First-principles data

We ran r2SCAN on HoAu4 [I4/m, tetragonal] and found that its unit cell volume (10 atoms) is 188.8 Å³.
We ran r2SCANh on LaAsS3 [P21/m, monoclinic] and found that its unit cell volume is 235.2 Å³ and its number of atoms in the cell is 10.
When Ag2ZnCl4 [I-4, tetragonal] is calculated with PBEsol+D3(BJ), the unit cell volume is 315.3 Å³ and the number of atoms in the cell is 14.
When MnCoCuGe2 [P3m1] is calculated with r2SCAN, the unit cell volume (5 atoms) is 70.35 Å³.
When Th2C [R-3m, rhombohedral] is calculated with r2SCAN, the unit cell volume (hexagonal axes) is 225.6 Å³ and the number of atoms in the cell is 9.
We ran r2SCAN on Ba2YTi3O8 [P4/mmm] and found that its unit cell volume (Z = 1) is 179.5 Å³ and its volume per atom is 12.82 Å³.
We ran PBEsol on cubic indium monophosphide [F-43m, cubic] and found that its unit cell volume is 202.7 Å³ and its number of formula units Z is 4.
We ran r2SCAN+U on Ni2MnO2(BO3) [Pbam] and found that its unit cell volume is 338.0 Å³ and its number of formula units Z is 4.